Computed values

* Na2CeHgF8 in P4/nmm, #129: r²SCAN total spin moment 0.00 μB/formula unit
* Y2Mg2Nb3B12 in R-3m, #166: r²SCAN net magnetic moment 0.00 μB per formula unit
* TiTa4S10 in C2/m, #12: r²SCAN magnetic moment 0.00 μB/formula unit
* In2NpCl6 in P42/mnm, #136: r2SCAN+U total spin moment per formula unit 0.00 μB
* LuVO3 in Pnma: GGA-PBEsol magnetic moment 2.0 μB/formula unit
* MgZnSc3SbS8 in Pmm2, #25: HSE magnetic moment 0.00 μB per formula unit
* Na3Cr2NpSe6 in C2/m: r²SCAN net magnetic moment 10.00 μB/formula unit
* KNaCrO3 in C2/c, #15: PBE+U (remark: another spin order may be lower) total magnetic moment 2.00 μB/formula unit
* SrCu3Ge4O12 in Im-3, #204: MGGAC magnetic moment 3.00 μB per formula unit
* Pr4Al3Si5 in Pmm2, #25: r²SCAN (remark: 4f moments left out) magnetic moment 0.00 μB per formula unit
* antiperovskite Sc3InN in Pm-3m, #221: r²SCAN net moment 0.00 μB/formula unit
* Hg2ZnO3 in P63/mmc, #194: r2SCAN+rVV10 total spin moment per formula unit 0.00 μB